r2SCAN+rVV10 gives thallium(I) telluride (space group P63/mmc) a conventional cell volume (6 atoms) of 218.0 Å³.
r2SCAN+U gives NiScRhO5 (space group Pbam) a volume of the unit cell (32 atoms) of 332.5 Å³.
PBEsol predicts that Sc2GaN3 (space group P-3m1) has a unit cell volume (6 atoms) of 63.58 Å³.
revTPSS gives Cs2MgH4 (space group I4/mmm) a cell volume V of 270.9 Å³ and a number of atoms in the cell of 14.
r2SCAN gives RhAg (space group Pm-3m) a volume of the conventional unit cell (Z = 1) of 31.32 Å³ and a volume per atom of 15.66 Å³.
LDA predicts that HfGeO4 (space group Cmmm) has a unit cell volume (12 atoms) of 128.3 Å³.
PET-MAD-S 1.6 (machine-learned potential) gives Zr3WRu2Si3 (space group Amm2) a unit cell volume (18 atoms) of 290.3 Å³.
r2SCAN+rVV10 predicts that PaHSBr (space group R3m) has a conventional cell volume (hexagonal axes, Z = 3) of 260.3 Å³.
r2SCAN+rVV10 gives LaTa2NbN6 (space group P21/c) a unit cell volume (Z = 8) of 1035 Å³ and a volume per atom of 12.94 Å³.
r2SCAN+rVV10 gives Cs2Sc2NpS6 (space group C2/m) a unit-cell volume (Z = 2) of 628.1 Å³.
r2SCAN gives Cu2GeSe4 (space group I-42m) a cell volume V (Z = 2) of 316.0 Å³.
r2SCAN predicts that ordered Nb0.25Ta0.75B (space group Pmm2) has a cell volume V of 90.35 Å³ and a number of atoms in the cell of 8.
PBE predicts that ZnO (space group P42/mnm) has a unit cell volume of 103.9 Å³ and a number of formula units Z of 4.
MS2 predicts that PdCd (space group Pm-3m) has a volume of the conventional unit cell (Z = 1) of 33.14 Å³.
r2SCAN predicts that TcOsAl2 (space group Fm-3m) has a volume of the unit cell of 218.7 Å³ and a number of atoms in the cell of 16.
PBEsol gives Zr2Cu3AgSi4 (space group C222) a volume of the conventional unit cell (Z = 2) of 294.2 Å³ and a volume per atom of 14.71 Å³.
HSE06 gives KInBa2Br6 (space group R3) a cell volume (hexagonal axes) of 1304 Å³ and a number of atoms in the cell of 30.
PET-OMat-S+D3(BJ) (machine-learned potential) predicts that CuAl2Se3I (space group Cm) has a unit cell volume (14 atoms) of 344.0 Å³.
r2SCAN predicts that Y3BiS6 (space group P21/m) has a unit cell volume (Z = 2) of 449.2 Å³ and a volume per atom of 22.46 Å³.
HSEsol predicts that ScBiS2 (space group C2/c) has a conventional cell volume (Z = 4) of 382.6 Å³.
PBEsol gives InGa4YN6 (space group P3m1) a conventional cell volume (Z = 1) of 156.5 Å³.
r2SCAN gives Al5Nb3O12 (space group P63/m) a conventional cell volume of 396.8 Å³ and a number of atoms in the cell of 40.
mBEEF predicts that Y4Sb3Se (space group Pmm2) has a volume of the unit cell (8 atoms) of 234.9 Å³ and a volume per atom of 29.36 Å³.
rev-vdW-DF2 gives SrLiAuGeS2Se2 (space group P1) a volume of the unit cell of 188.6 Å³ and a number of formula units Z of 1.